Computed values

Sn2Ge7Si3 (space group P3m1) by PET-OMat-S (machine-learned potential) (remark: without LO-TO splitting) -> highest zone-center phonon frequency 428 cm⁻¹
orthorhombic MoWTi2S2Se6 (space group Pmm2), under biaxial strain of +2% in the (010) plane by HSE06+D3(BJ) -> density of states within about 0.4 eV of the Fermi level 0.276 states/eV per atom, energy relative to the unstrained cell 10.42 meV/atom, mean in-plane stress, positive in tension 4.277 GPa
cubic Zn3Hf3N (space group Fd-3m), evaluated at temperature T = 300 K by r2SCAN -> median free path (heat carriers) 35 nm, median speed (heat carriers) 2.4 km/s, median lifetime (heat carriers) 18 ps
Fe6GaSb3 (space group P63/m) by r2SCAN -> bulk modulus 76 GPa
orthorhombic RhNi5Fe2 (space group Pbam) by r2SCAN -> site moments (Fe) 3.21 μB, site moments (Rh) 0.71 μB
rhombohedral RbBrCl2 (space group R-3m), under biaxial strain of +2% in the (0001) plane by PET-OMAD-S (machine-learned potential) -> energy relative to the unstrained cell 1.924 meV/atom, mean in-plane stress, positive in tension 0.486 GPa
X1-La2SiO5(010)/rhombohedral YOF(0001) heterostructure by r²SCAN+rVV10 with HSE06 band edges -> valence offset (film less substrate) 0.51 eV, conduction offset (film less substrate) 0.09 eV
monoclinic Sc2CaSe4 (space group P2/m), evaluated at temperature T = 600 K by r²SCAN+rVV10 -> lattice thermal conductivity 2.9 W/(m K), isotopically pure lattice thermal conductivity 3.0 W/(m K), lattice thermal conductivity in 100 nm grains 2.4 W/(m K), lattice thermal diffusivity 1.8 mm²/s, isochoric heat capacity 1.63 MJ/(m³ K), heat capacity weighted anharmonic linewidth percent of frequency 2.9